Computed values

crystal  space group  theory  wavelength at the reflectance minimum [nm]  reflectance at the dip [%]
Sc₃Zr₂Bi₃  P6₃/mcm, #193  r²SCAN  410  38
MnAgAuAl  F4̄3m, #216  r²SCAN  550  34
La₂Mg₆Sn₃  P6̄2m, #189  r²SCAN  540  54
TiVC  P3m1  r²SCAN  460  46
Lu4Ru7Ge6  Im-3m  r²SCAN  460  44
Zr4Ag5  I4/mmm  r²SCAN  720  56
Ca₃AuIn₃Si₂  P6̄2m, #189  r²SCAN  670  53
LaNi₄Al  P6̄m2, #187  r²SCAN  400  47
Y3PdCu2  Cmmm  r²SCAN  410  28
SrAg2Au3  P6/mmm  r²SCAN  430  37
Zr₂CoGa₈  P4/mmm, #123  r²SCAN  460  51
ScHf₂Pd₄Ge₄  Immm, #71  r²SCAN  570  47
CuAu₂GeSe₄  I4̄, #82  r²SCAN  570  20
BaNiIn₂  Cmcm, #63  r²SCAN  580  42
Ti5MoBi2  I4/mmm  r²SCAN  480  51
SrTaNbIr₂  I4̄m2, #119  r²SCAN  550  41